Computed values

Within r2SCAN+rVV10 with HSE06 band edges, monolayer PtTe2 on Pt(111) (remark: this method failed a lab check: a barrier's change between two contacts, against spectra) is found to have an electron barrier of 0.994 eV and a hole barrier of -0.343 eV.
Within HSE06, with r2SCAN's spin-orbit correction, ordered Hg0.8Zn0.2Br2 (R-3m) (wavelength: 355, thickness: 2000, diameter: 50, bias: 3, gap: HSE06, bands: semilocal) is found to have a calculated band gap in the photodiode of 2.63 eV.
Within HSE, RuSn2 (I4/mcm) (under biaxial strain of +2% in the (110) plane) is found to have a calculated band gap of 0.00 eV.
HfZrTiNi3PdAs4 (Pm) was studied in HSE06 + spin-orbit coupling, where its undoped Seebeck coefficient (best conducting, 300 K) equals 4 μV/K, its undoped Seebeck coefficient (best conducting, 600 K) equals 16 μV/K, its undoped Seebeck coefficient (best conducting, 900 K) equals 26 μV/K, its undoped Seebeck coefficient (second, 300 K) equals -20 μV/K, its undoped Seebeck coefficient (second, 600 K) equals -44 μV/K and its undoped Seebeck coefficient (second, 900 K) equals -65 μV/K.
Within r2SCAN+rVV10, BaMoO3(100) on a Gd3BiO3(100) substrate (remark: this method failed a lab check: work of separation) is found to have a work of separation of 1.52 J/m².
Within r2SCAN+rVV10, SrNbP (P4/nmm) is found to have a shear modulus of 22.8 GPa, a Young's modulus of 58.9 GPa, a Poisson ratio of 0.29, a density of 4.50 g/cm³, a hydrostatic bulk modulus of 39.2 GPa and a universal anisotropy index of 4.0.
BeHgZnTe3 (Imm2) was studied in GGA-PBEsol (remark: without LO-TO splitting), where its highest zone-center phonon frequency equals 443 cm-1.
LaY2Au2Zn (I4mm) was studied in vdW-DF-C09, where its density of states within about 0.4 eV of the Fermi level equals 0.801 states/eV per atom.
A neutral Ge vacancy (site 1 of 6) in SnGe6 (R-3m) (42-atom cell) was studied in r²SCAN, where its mean outward shift of the defect site's first shell of neighbours equals -0.409 Å and its largest shift of a host atom equals 0.453 Å.
Pd12Sn3Te (P4/mmm) was studied in r²SCAN, where its absorption of a small sphere in water (400 to 700 nm) equals 14 μm²/μm³ and its absorption of a small sphere in water (700 to 1350 nm) equals 3.1 μm²/μm³.
melt-quenched amorphous ZnO-GeO2-In2O3 (20.3 mol% GeO2 and 7 mol% In2O3, balance ZnO) was studied in r2SCAN+rVV10 (remark: a learned potential made the glass; this method failed its lab check; its conductivities tend to be low), where its Allen-Feldman thermal conductivity (600 K) equals 0.777 W/(m K).
Within HSE, MgCuIn (F-43m) is found to have a density of states within about 0.2 eV of the Fermi level of 0.352 states/eV per atom, a mean Fermi velocity of 12.33 10⁵ m/s, a shear modulus (Hill average) of 23.45 GPa, a Young's modulus (Hill average) of 61.99 GPa, an elastic constant C11 of 94.11 GPa and an elastic constant C12 of 40.01 GPa.